Calculated properties

BaZrI6 [C2/m] was studied in r²SCAN+rVV10, where its energy above the hull (EAH) equals 72 meV atom⁻¹, its cohesive energy Ec equals 3.49 eV per atom, its density equals 4.62 g/cc and its E_form (SOC) equals -1.360 eV per atom.
Electrons in Li3As [P63/mmc] was studied in r²SCAN + SOC (remark: The undoped crystal's own electrons and holes change the coefficient by 10 μV/K or more up to 10¹⁸ per cm³ at 900 K, and the second set's often at heavier doping and lower temperature too. Those values hang on the gap, and on giving electrons and holes the same relaxation time. r2SCAN usually makes a gap too narrow. HSE06 gives these bands a gap of 1.08 eV), where its S (900 K, doping 1e+18 cm⁻³) equals -531 μV K⁻¹, its S (900 K, doping 1e+19 cm⁻³) equals -349 μV K⁻¹ and its S (900 K, doping 1e+20 cm⁻³) equals -166 μV K⁻¹.
Within DFT-HSE06, NiAg₂F₅ [Pbam, orthorhombic] is found to have a largest magnitude of the magnetisation integrated over one Ni-centred atomic sphere of 1.77 μB, a largest magnitude of the magnetisation integrated over one Ag-centred atomic sphere of 0.33 μB and a largest magnitude of the magnetisation integrated over one F-centred atomic sphere of 0.20 μB.
The V_O–Ga_Hf center in ordered Hf₀.₅Zr₀.₅O₂ [Pc, monoclinic] (an ordered alloy) was studied in DFT-HSE06, where its total magnetisation (charge state +2) equals 1 μB, its total magnetisation (charge state +1) equals 0 μB, its total magnetisation (charge state -1) equals 0 μB, its total magnetisation (charge state -2) equals 1 μB and its total magnetisation (charge state -3) equals 0 μB.
GaAu₆Cu [I4/mmm, tetragonal] was studied in DFT-r2SCAN, where its compression modulus equals 147 GPa.
RbMgS₂O₈ [P-3, trigonal] was studied in DFT-HSE06, where its largest magnitude of the magnetisation integrated over one O-centred atomic sphere equals 0.15 μB.
Ba4N2HI [R-3m] was studied in optB88-vdW, where its E_f equals -1.0 eV per atom.
Within DFT-r2SCAN, Zn₄La₅Ba [P4/mmm, tetragonal] is found to have a DOS at EF of 0.95 per eV per atom.
The point defect V_Al in NbAlBaO₅ [C2/c, monoclinic] was studied in r²SCAN with HSE06 band edges, where its number of singly occupied orbitals in the +3 charge state equals 0.00, its number of singly occupied orbitals in the +2 charge state equals 1, its number of singly occupied orbitals in the +1 charge state equals 0.00 and its number of singly occupied orbitals in the -3 charge state equals 0.00.
K2CmF7 [C2/c] was studied in DFT-HSE06, where its calculated VBM–CBM gap equals 1.0 eV.
Within r²SCAN+U shifted to the HSE06 gap, Ni₂LaO₄ [C2/c, monoclinic] is found to have a refractive index in the long-wavelength limit of 2.32, a high-frequency relative permittivity of 5.38, an index of refraction n for 589 nm light of 2.54, a Δn(λ → ∞) of 0.434, a birefringence (λ = 589 nm) of 0.625 and a direct optical absorption onset E_onset at 1 μm⁻¹ of 2.34 eV.
Within r²SCAN+rVV10, melt-quenched amorphous Ti₀.₆₁Nb₀.₃₉O₂.₁₉₅ (remark: a learned potential made the glass) is found to have a minimum thermal conductivity at 300 K (Cahill-Pohl model) of 1.0 W/(m·K), a Cahill minimum lattice thermal conductivity κ_min at high temperature of 1.2 W/(m·K), a longitudinal sound speed cL of 5.48 km s⁻¹ and a transverse acoustic velocity of 2.97 km s⁻¹.
Within DFT-r2SCAN, Ga₄Y₂Ba₆O₁₅(101) [P2/c, monoclinic] (remark: perhaps lowered by a distortion) is found to have a surface energy per unit area of 0.9 J/m^2.
The point defect V_In in ordered In₀.₈₇₅Al₀.₁₂₅P [F-43m, cubic] (site 4a at 0 0 0) was studied in r²SCAN+rVV10 with HSE06 band edges (remark: further charges may be stable), where its ZPL energy for hole capture by the 0 charge state equals 1.38 eV, its structural relaxation energy after a defect of charge 0 captures a hole equals 0.24 eV, its avg. phonon energy (h⁺ capture at q = 0) equals 23 meV and its peak emission energy Eem for hole capture at charge 0 (if radiative) equals 1.15 eV.
Within r²SCAN+rVV10, Ta₄CuS₈ [P-1, triclinic] is found to have a 3d-projected local density of states at the Fermi level per eV per copper atom of 0.13, a 5d-projected local density of states at the Fermi level per eV per tantalum atom of 0.93 and a 3p-projected local density of states at the Fermi level per eV per sulfur atom of 0.14.
Al2SbP [I-42d] was studied in r²SCAN+rVV10, where its phononic thermal conductivity κph parallel to the crystallographic a axis at 300 K from the BTE at the r2SCAN level equals 32.64 W/(m·K), its κL along b at 300 K (r2SCAN, phonon BTE) equals 32.64 W/(m·K), its lattice thermal conductivity along [001] at 300 K obtained by solving the BTE with r2SCAN force constants equals 30.09 W/(m·K), its phonon mean free path at 50% cumulative lattice thermal conductivity at 300 K (BTE, r2SCAN) equals 536.8 nm, its isotropic average of the lattice thermal conductivity tensor at 300 K without isotopic disorder (phonon Boltzmann equation, r2SCAN meta-GGA) equals 32.17 W/(m·K) and its Γ_4ph/Γ_total of heat-carrying phonons at 300 K (r2SCAN, BTE) equals 7.5 %.
Within DFT-r2SCAN, W5P4 [I4/m] is found to have a lightness (L*) of 76, a redness (a*) of 1, a yellowness (b*) of 3 and a C* value in CIELAB color space of 3.
Within DFT-r2SCAN, Ti6P2N [C2/m] is found to have an interband imaginary permittivity ε″ at 0.5 eV of 66, an interband imaginary permittivity ε″ at 0.75 eV of 36, an interband imaginary permittivity ε″ at 1 eV of 29, an interband imaginary permittivity ε″ at 1.25 eV of 24, an interband imaginary permittivity ε″ at 1.5 eV of 25 and an interband imaginary permittivity ε″ at 2 eV of 23.
Zr on Dy's site in Dy2ZnS4 [Pnma] (site 4a at 0 0 0) was studied in DD-RSH-CAM (remark: 4f levels left out), where its (+1/0) donor level above the valence band equals 2.74 eV, its (+1/0) donor level below the conduction band equals 1.11 eV, its (0/-1) acceptor level above the valence band equals 3.57 eV and its (0/-1) acceptor level below the conduction band equals 0.29 eV.
C₁₀H₈O₂ [P2₁, monoclinic] was studied in r²SCAN+rVV10, where its elastic modulus c44 equals 11.0 GPa, its elastic modulus c55 equals 8.8 GPa, its elastic modulus c66 equals 6.7 GPa, its elastic modulus c15 equals -0.2 GPa, its elastic modulus c25 equals -2.5 GPa and its elastic modulus c35 equals -3.2 GPa.
Within DFT-r2SCAN, Eu₂LiH₄ [I4/mmm, tetragonal] is found to have a μ_0M_s of 1.99 T and a DOS spin polarization at EF of 100 %.
Within DFT-HSE06, WNb₂Hf₂C₅ [R3m, rhombohedral] (+1.6% biaxial strain in the (0001) plane, other dimensions held) is found to have a DOS near EF (about ±0.2 eV) of 0.201 states/eV per atom, an elastic strain energy of 13.16 meV atom⁻¹ and a direction-averaged in-plane stress σip (positive for tension) of 11.22 GPa.
The point defect V_Se in defect chalcopyrite Ga₂ZnSe₄ was studied in r²SCAN with HSE06 band edges, where its 0–0 transition energy for electron capture starting from charge state +2 equals 1.30 eV, its lattice relaxation energy for electron capture by the +2 charge state equals 0.91 eV, its mean phonon energy Eph for capture of an electron by the +2 charge state equals 10 meV, its lower-bound estimate of the Huang–Rhys parameter S for electron trapping in charge state +2 equals 92.0 and its classical barrier height Eb for radiationless electron capture at defect charge +2 equals 0.04 eV.
Within r²SCAN + SOC, electrons in AgCuIn2S4 [I-4] (remark: The undoped crystal's own electrons and holes change the coefficient by 10 μV/K or more up to 10¹⁸ per cm³ at 600 K and up to 10¹⁹ at 900 K, and the second set's often at heavier doping and lower temperature too. Those values hang on the gap, and on giving electrons and holes the same relaxation time. r2SCAN usually makes a gap too narrow. HSE06 gives these bands a gap of 1.26 eV) is found to have a S (900 K, doping 1e+18 cm⁻³) of -202 μV K⁻¹, a S (900 K, doping 1e+19 cm⁻³) of -178 μV K⁻¹ and a S (900 K, doping 1e+20 cm⁻³) of -74 μV K⁻¹.